Calculated properties

r2SCAN+U gives rhombohedral strontium yttrium cobalt oxide Sr3YCoO6 (space group R-3c, no. 167) (300 K) an a-axis phonon thermal conductivity κph of 6.4 W/mK, a lattice contribution to the b-axis thermal conductivity of 6.4 W/mK and a lattice thermal conductivity along [001] of 9.7 W/mK.
r2SCAN meta-GGA predicts that BaTiGe2O7 (space group C2) (at 600 K) has a phononic part of the thermal conductivity of 1.9 W/mK, an isotopically pure lattice thermal conductivity of 1.9 W/mK, a phonon thermal conductivity κph in grains of size 100 nm of 1.8 W/mK, a phonon thermal diffusivity of 0.68 mm²/s, a constant-volume heat capacity of 2.84 MJ/(m³ K) and a Cv-weighted anharmonic phonon linewidth as % of frequency of 5.4.
r2SCAN+U gives monoclinic YMnTeO6 (space group C2/c, no. 15) (300 K) a phononic part of the thermal conductivity of 8.0 W/mK, an isotopically pure lattice thermal conductivity of 8.0 W/mK, a phonon thermal conductivity κph in grains of size 100 nm of 5.4 W/mK, a phonon thermal diffusivity of 3.2 mm²/s, a constant-volume heat capacity of 2.48 MJ/(m³ K) and a Cv-weighted anharmonic phonon linewidth as % of frequency of 1.4.
r2SCAN+U gives La2FeGaO6 (space group P21/c) (at 600 K) a phononic part of the thermal conductivity of 2.6 W/mK, an isotopically pure lattice thermal conductivity of 2.6 W/mK, a phonon thermal conductivity κph in grains of size 100 nm of 2.2 W/mK, a phonon thermal diffusivity of 0.81 mm²/s, a constant-volume heat capacity of 3.25 MJ/(m³ K) and a Cv-weighted anharmonic phonon linewidth as % of frequency of 6.9.
r2SCAN meta-GGA gives triclinic MgIn2(BO3)2 (space group P-1, no. 2) (300 K) an a-axis phonon thermal conductivity κph of 6.0 W/mK, a lattice contribution to the b-axis thermal conductivity of 3.8 W/mK and a lattice thermal conductivity along [001] of 2.8 W/mK.
r2SCAN meta-GGA predicts that monoclinic europium aluminum borate (space group C2, no. 5) (300 K) has a phononic part of the thermal conductivity of 5.1 W/mK, an isotopically pure lattice thermal conductivity of 5.1 W/mK, a phonon thermal conductivity κph in grains of size 100 nm of 4.5 W/mK, a phonon thermal diffusivity of 1.9 mm²/s, a constant-volume heat capacity of 2.69 MJ/(m³ K) and a Cv-weighted anharmonic phonon linewidth as % of frequency of 1.4.
r2SCAN meta-GGA predicts that hexagonal Bi3(TeO6)(BO3) (space group P63, no. 173) (300 K) has an a-axis phonon thermal conductivity κph of 2.0 W/mK, a lattice contribution to the b-axis thermal conductivity of 2.0 W/mK and a lattice thermal conductivity along [001] of 2.5 W/mK.
r2SCAN meta-GGA predicts that triclinic NaZnHP2O7 (space group P-1, no. 2) (300 K) has an a-axis phonon thermal conductivity κph of 1.6 W/mK, a lattice contribution to the b-axis thermal conductivity of 1.9 W/mK and a lattice thermal conductivity along [001] of 1.4 W/mK.
r2SCAN+U gives Fe3(PO4)2(OH)2 (space group P21/c) (at 600 K) an a-axis phonon thermal conductivity κph of 2.2 W/mK, a lattice contribution to the b-axis thermal conductivity of 2.1 W/mK and a lattice thermal conductivity along [001] of 1.5 W/mK.
r2SCAN+U gives monoclinic bismuth iron oxide Bi3FeO7 (space group P21, no. 4) (300 K) an a-axis phonon thermal conductivity κph of 1.9 W/mK, a lattice contribution to the b-axis thermal conductivity of 2.2 W/mK and a lattice thermal conductivity along [001] of 1.6 W/mK.
r2SCAN meta-GGA predicts that Sr2CuCrO3S (space group P4/nmm) (at 300 K) has a phononic part of the thermal conductivity of 2.3 W/mK, an isotopically pure lattice thermal conductivity of 2.3 W/mK, a phonon thermal conductivity κph in grains of size 100 nm of 1.8 W/mK, a phonon thermal diffusivity of 0.93 mm²/s, a constant-volume heat capacity of 2.43 MJ/(m³ K) and a Cv-weighted anharmonic phonon linewidth as % of frequency of 6.6.
r2SCAN meta-GGA gives tetragonal Mg2SnSiN4 (space group I-42m, no. 121) (300 K) a phononic part of the thermal conductivity of 49 W/mK, an isotopically pure lattice thermal conductivity of 55 W/mK, a phonon thermal conductivity κph in grains of size 100 nm of 19 W/mK, a phonon thermal diffusivity of 22 mm²/s, a constant-volume heat capacity of 2.29 MJ/(m³ K) and a Cv-weighted anharmonic phonon linewidth as % of frequency of 0.35.
r2SCAN meta-GGA predicts that Zn2TiF8 (space group C2/m) (at 300 K) has a phononic part of the thermal conductivity of 3.1 W/mK, an isotopically pure lattice thermal conductivity of 3.1 W/mK, a phonon thermal conductivity κph in grains of size 100 nm of 2.5 W/mK, a phonon thermal diffusivity of 1.0 mm²/s, a constant-volume heat capacity of 2.95 MJ/(m³ K) and a Cv-weighted anharmonic phonon linewidth as % of frequency of 5.7.
r2SCAN+U predicts that trigonal barium cobalt vanadium oxide BaCoV2O8 (space group P-3, no. 147) (300 K) has an a-axis phonon thermal conductivity κph of 3.1 W/mK, a lattice contribution to the b-axis thermal conductivity of 3.1 W/mK and a lattice thermal conductivity along [001] of 1.9 W/mK.
r2SCAN+U gives CrGeNbO6 (space group P42nm) (at 600 K) an a-axis phonon thermal conductivity κph of 6.5 W/mK, a lattice contribution to the b-axis thermal conductivity of 6.5 W/mK and a lattice thermal conductivity along [001] of 6.6 W/mK.
r2SCAN meta-GGA gives monoclinic palladium selenate (space group C2/c, no. 15) (600 K) an a-axis phonon thermal conductivity κph of 3.0 W/mK, a lattice contribution to the b-axis thermal conductivity of 0.97 W/mK and a lattice thermal conductivity along [001] of 2.8 W/mK.